Calculated properties

r²SCAN+rVV10 gives cubic platinum(111) on top of hexagonal yttrium diboride (10-11) a work of separation per unit area of 4.05 J/m2, a shortest nearest-neighbour distance across the interface of 2.19 Å and a contact potential difference of 2.56 eV.

r²SCAN+rVV10 predicts that P63/mmc Mg(0001) on R-3m B6O(01-12), fit 2 (remark: this method failed a lab check: work of separation) has a work of separation per unit area of 2.62 J/m2.

r²SCAN+rVV10 gives P63/mmc ZrNi3(10-10) on P4/nmm AgLaOS(103) (remark: this method failed a lab check: work of separation) a work of separation per unit area of 2.37 J/m2.

r²SCAN+rVV10 predicts that cubic neodymium monosulfide (100) on top of tetragonal Ba3TiS5(001) (remark: this method failed a lab check: work of separation) has a work of separation per unit area of 0.64 J/m2.

r²SCAN+rVV10 gives cubic gallium nitride (110) on top of trigonal tin disulfide (0001), fit 2 a work of separation per unit area of 0.421 J/m2, a shortest nearest-neighbour distance across the interface of 2.69 Å and a dipole-induced potential shift at the interface of 0.396 eV.

r²SCAN+rVV10 predicts that Pmmn Cu3Ge(100) on I-42m V3S(101) has a work of separation per unit area of 3.25 J/m2, a shortest nearest-neighbour distance across the interface of 2.45 Å and a contact potential difference of 0.701 eV.

r²SCAN+rVV10 gives orthorhombic calcium orthostannate (010) on top of tetragonal potassium azide (112) a work of separation per unit area of 0.92 J/m2, a shortest nearest-neighbour distance across the interface of 2.49 Å and a dipole-induced potential shift at the interface of 0.21 eV.

r²SCAN+rVV10 predicts that rhombohedral zinc metatitanate (0001) on top of rhombohedral antimony telluride (0001) has a work of separation per unit area of 0.471 J/m2, a shortest nearest-neighbour distance across the interface of 2.85 Å and a dipole-induced potential shift at the interface of 0.738 eV.

r²SCAN+rVV10 predicts that an antimony(0001)/Sr-terminated strontium molybdate(IV) (001) stack has an interface separation energy of 0.82 J/m2 and a wetting angle θ of 0 degrees.

r²SCAN+rVV10 predicts that cubic potassium hexachlorostannate (111) on top of hexagonal Ba4Ta2O9(0001) has a work of separation per unit area of 0.599 J/m2, a shortest nearest-neighbour distance across the interface of 2.57 Å and a dipole-induced potential shift at the interface of 1.00 eV.

r²SCAN+rVV10 predicts that indium monoselenide (0001) (P63/mmc) on top of rhombohedral RbErO2(0001) has a work of separation per unit area of 0.29 J/m2, a shortest nearest-neighbour distance across the interface of 3.63 Å and a dipole-induced potential shift at the interface of 2.64 eV.

r²SCAN+rVV10 gives tetragonal Hf3Si2(100) on top of orthorhombic scandium(III) selenide (001) (remark: this method failed a lab check: work of separation) a work of separation per unit area of 1.53 J/m2.

r²SCAN+rVV10 predicts that Pbcn V2C(110) on Fd-3m ZnAl2S4(110) (remark: this method failed a lab check: work of separation) has a work of separation per unit area of 2.79 J/m2.

r²SCAN+rVV10 predicts that tetragonal MgAs4(100) on top of cubic aluminum arsenide (110) has a work of separation per unit area of 0.82 J/m2, a shortest nearest-neighbour distance across the interface of 2.42 Å and a dipole-induced potential shift at the interface of -0.11 eV.

r²SCAN+rVV10 predicts that a cobalt aluminide (110)/Ta-terminated Ta2AlC(0001) stack has an interface separation energy of 5.04 J/m2, a work of adhesion (capped at twice the metal surface energy) of 5.04 J/m2, a wetting angle θ of 27.9 degrees and an interfacial distance of 2.20 Å.

r²SCAN+rVV10 gives hexagonal trititanium aluminide (10-10) on top of cubic zinc telluride (110) (remark: this method failed a lab check: work of separation) a work of separation per unit area of 1.70 J/m2.

r²SCAN+rVV10 gives tetragonal indium(001) on top of hexagonal AuSn(10-11) a work of separation per unit area of 1.46 J/m2, a shortest nearest-neighbour distance across the interface of 2.74 Å and a contact potential difference of -0.519 eV.

r²SCAN+rVV10 gives cubic hafnium nitride (100) on top of cubic nickel monoaluminide (110) a work of separation per unit area of 2.36 J/m2, a shortest nearest-neighbour distance across the interface of 1.99 Å and a contact potential difference of -2.72 eV.

r²SCAN+rVV10 predicts that Bi(0001) on SiO2(110) (rutile structure) (remark: this method failed a lab check: a work of adhesion's change between two substrates) has an interface separation energy of 0.34 J/m2, a work of adhesion (capped at twice the metal surface energy) of 0.34 J/m2 and a wetting angle θ of 84 degrees.

r²SCAN+rVV10 gives P63/mmc Ru(0001) on Pbcn AlTaO4(010) (remark: this method failed a lab check: work of separation) a work of separation per unit area of 1.56 J/m2.

r²SCAN+rVV10 gives cubic iridium(100) on top of cubic VIr3(100), fit 3 a work of separation per unit area of 8.17 J/m2, a shortest nearest-neighbour distance across the interface of 2.65 Å and a contact potential difference of 0.445 eV.

r²SCAN+rVV10 predicts that P3121 Te(10-10) on Pm-3m BaSnO3(100) has a work of separation per unit area of 0.505 J/m2, a shortest nearest-neighbour distance across the interface of 2.17 Å and a dipole-induced potential shift at the interface of -0.0788 eV.

r²SCAN+rVV10 predicts that cubic gallium nitride (110) on top of orthorhombic Ba3P4(100) has a work of separation per unit area of 1.25 J/m2, a shortest nearest-neighbour distance across the interface of 1.81 Å and a dipole-induced potential shift at the interface of 0.92 eV.

r²SCAN+rVV10 predicts that P63/mmc PdTe(0001) on P63/m Nb3Te4(10-10) has a work of separation per unit area of 0.853 J/m2, a shortest nearest-neighbour distance across the interface of 2.58 Å and a contact potential difference of 1.05 eV.

r²SCAN+rVV10 gives tetragonal diplatinum silicide (112) on top of rhombohedral PdCoO2(01-12) a work of separation per unit area of 1.90 J/m2, a shortest nearest-neighbour distance across the interface of 1.73 Å and a contact potential difference of 0.29 eV.

r²SCAN+rVV10 predicts that Fm-3m Al(100) on Fm-3m NaF(100) (remark: this method failed a lab check: work of separation) has a work of separation per unit area of 0.307 J/m2.

r²SCAN+rVV10 predicts that trigonal CaCd2Sb2(0001) on top of orthorhombic silicon triboride (110) has a work of separation per unit area of 1.46 J/m2, a shortest nearest-neighbour distance across the interface of 2.24 Å and a dipole-induced potential shift at the interface of -0.59 eV.

r²SCAN+rVV10 gives rhombohedral thallium(I) oxide (0001) on top of cubic cesium bromide (110) a work of separation per unit area of 0.268 J/m2, a shortest nearest-neighbour distance across the interface of 3.84 Å and a dipole-induced potential shift at the interface of 0.368 eV.

r²SCAN+rVV10 predicts that cubic zinc sulfide (110) on top of cubic TbNiSb(110) has a work of separation per unit area of 1.05 J/m2, a shortest nearest-neighbour distance across the interface of 2.28 Å and a dipole-induced potential shift at the interface of 1.21 eV.

r²SCAN+rVV10 gives I-43m Ca4Al6O13(100) on F-43m LuNiSb(100) a work of separation per unit area of 1.49 J/m2, a shortest nearest-neighbour distance across the interface of 2.03 Å and a dipole-induced potential shift at the interface of -1.22 eV.

r²SCAN+rVV10 predicts that P63/mcm Mn5Ge3(0001) on P63mc InN(0001)A (remark: this method failed a lab check: work of separation) has a work of separation per unit area of 2.67 J/m2.

r²SCAN+rVV10 predicts that rhombohedral Pt3Te4(0001) on top of tetragonal BaNb7O9(001) has a work of separation per unit area of 0.89 J/m2, a shortest nearest-neighbour distance across the interface of 3.37 Å and a contact potential difference of 3.60 eV.